Calculated properties

formula; space group; method; result
AgAu14Al; No. 123; r2SCAN meta-GGA; "shortest Au–Al distance 2.84 Å; Au–Au nearest-neighbor distance 2.86 Å; shortest Ag–Au distance 2.89 Å"
AgP2; C2/m; r2SCAN meta-GGA; "P–P nearest-neighbor distance 2.22 Å; shortest Ag–P distance 2.55 Å"